We ran DFT-r2SCAN on BaSrZr2O6 (P4/mmm, #123) and found that its 5p-projected electron count per Ba site in the occupied bands is 5.9, its centroid of the occupied Ba 5p PDOS (E_VBM = 0) is -10.78 eV, its 4d-projected electron count per Zr site in the occupied bands is 1.8, its centroid of the occupied Zr 4d PDOS (E_VBM = 0) is -2.84 eV, its 2p-projected electron count per O site in the occupied bands is 5.1 and its centroid of the occupied O 2p PDOS (E_VBM = 0) is -1.75 eV.

We ran r²SCAN+rVV10 on C16H16CuN4O8 (P-1, #2) and found that its 2p-projected electron count per C site in the occupied bands is 2.4, its centroid of the occupied C 2p PDOS (E_VBM = 0) is -6.19 eV, its 2p-projected electron count per O site in the occupied bands is 4.8 and its centroid of the occupied O 2p PDOS (E_VBM = 0) is -4.57 eV.

When Fe3CuSb8 (P2/m, #10) is calculated with DFT-r2SCAN, the 3d-projected electron count per Fe site in the occupied bands is 7.0, the occupied Fe 3d band centre relative to EF is -2.15 eV, the 3d-projected electron count per Cu site in the occupied bands is 9.7, the occupied Cu 3d band centre relative to EF is -3.77 eV, the 5s-projected electron count per Sb site in the occupied bands is 1.7 and the occupied Sb 5s band centre relative to EF is -9.46 eV.

We ran DFT-r2SCAN on Hf2ZnGe4 (Cmcm, #63) and found that its 5d-projected electron count per Hf site in the occupied bands is 3.3, its occupied Hf 5d band centre relative to EF is -3.32 eV, its 3d-projected electron count per Zn site in the occupied bands is 9.9, its occupied Zn 3d band centre relative to EF is -8.57 eV, its 4s-projected electron count per Ge site in the occupied bands is 1.4 and its occupied Ge 4s band centre relative to EF is -9.35 eV.

When KLiBeF4 (P63, #173) is calculated with DFT-r2SCAN, the 3p-projected electron count per K site in the occupied bands is 6.0, the centroid of the occupied K 3p PDOS (E_VBM = 0) is -9.22 eV, the 2p-projected electron count per F site in the occupied bands is 5.7 and the centroid of the occupied F 2p PDOS (E_VBM = 0) is -1.23 eV.

We ran r²SCAN+rVV10 on PaSnBr6 (C2/m, #12) and found that its 4p-projected electron count per Br site in the occupied bands is 5.2 and its centroid of the occupied Br 4p PDOS (E_VBM = 0) is -3.41 eV.

We ran r²SCAN+rVV10 on In2SnBi (Pmmn, #59) and found that its 5s-projected electron count per In site in the occupied bands is 1.3, its occupied In 5s band centre relative to EF is -4.95 eV, its 5p-projected electron count per In site in the occupied bands is 1.8, its 5s-projected electron count per Sn site in the occupied bands is 1.5, its occupied Sn 5s band centre relative to EF is -6.75 eV and its 5p-projected electron count per Sn site in the occupied bands is 2.4.

When Ba2La2Cu2Fe2O11 (P4mm, #99) is calculated with r²SCAN+U, the 5p-projected electron count per Ba site in the occupied bands is 5.9, the occupied Ba 5p band centre relative to EF is -11.18 eV, the 5d-projected electron count per La site in the occupied bands is 1.1, the occupied La 5d band centre relative to EF is -3.04 eV, the 4f-projected electron count per La site in the occupied bands is 0.2 and the occupied La 4f band centre relative to EF is -2.12 eV.